Computed values

We ran HSE06 on a Ga_Si center in melt-quenched amorphous Hf2Si2N2O5 (remark: this method failed its lab check in oxides; a learned potential made the glass; the carrier often lies away from the defect) and found that its site-to-site standard deviation of the ε(0/-1) transition level relative to the valence band maximum is 0.26 eV, its site-to-site standard deviation of the ε(-1/-2) transition level relative to the valence band maximum is 0.40 eV and its site-to-site standard deviation of the ε(-2/-3) transition level relative to the valence band maximum is 0.46 eV.